Computed values

Crystal	Symmetry	System	Method	(+/0) donor level above the valence band [eV]	(+/0) donor level below the conduction band [eV]	(0/-) acceptor level above the valence band [eV]	(0/-) acceptor level below the conduction band [eV]
SiS2	P21/c	F on S's site, site 4e at 0.25 0.14 0.49	r2SCAN+rVV10 with HSE06 band edges	2.12	1.96	2.55	1.53